Calculated properties

G0W0@r²SCAN run on Ca4GaSn3 [Pmm2, no. 25] finished: lifetime of electrons at 2 eV by G0W0 = 5.2 fs, inelastic mean free path of electrons at 2 eV by G0W0 = 2.29 nm, inelastic mean free path of electrons at 5 eV by G0W0 = 0.5 nm, lifetime of holes at 2 eV by G0W0 = 3.5 fs, inelastic mean free path of holes at 2 eV by G0W0 = 1.3 nm
G0W0@r²SCAN run on Ti4V3 [P21/m] finished: lifetime of electrons at 2 eV by G0W0 = 4.6 fs, inelastic mean free path of electrons at 2 eV by G0W0 = 0.5 nm, inelastic mean free path of electrons at 5 eV by G0W0 = 0.4 nm, lifetime of holes at 2 eV by G0W0 = 2.8 fs, inelastic mean free path of holes at 2 eV by G0W0 = 0.5 nm
G0W0@r²SCAN run on Be4Si [I4/m, no. 87] finished: lifetime of electrons at 2 eV by G0W0 = 10.8 fs, inelastic mean free path of electrons at 2 eV by G0W0 = 14.5 nm, inelastic mean free path of electrons at 5 eV by G0W0 = 3.5 nm, lifetime of holes at 2 eV by G0W0 = 7.3 fs, inelastic mean free path of holes at 2 eV by G0W0 = 7.2 nm
G0W0@r²SCAN run on Lu2AsTe [P63/mmc], start: r²SCAN finished: lifetime of electrons at 2 eV by G0W0 = 7.3 fs, inelastic mean free path of electrons at 2 eV by G0W0 = 3.6 nm, lifetime of holes at 2 eV by G0W0 = 22.8 fs, inelastic mean free path of holes at 2 eV by G0W0 = 10.8 nm, inelastic mean free path of electrons at 5 eV by G0W0 = 0.6 nm
G0W0@r²SCAN run on L10 TiIr finished: lifetime of electrons at 2 eV by G0W0 = 2.8 fs, inelastic mean free path of electrons at 2 eV by G0W0 = 1.0 nm, inelastic mean free path of electrons at 5 eV by G0W0 = 0.8 nm, lifetime of holes at 2 eV by G0W0 = 9.9 fs, inelastic mean free path of holes at 2 eV by G0W0 = 5.8 nm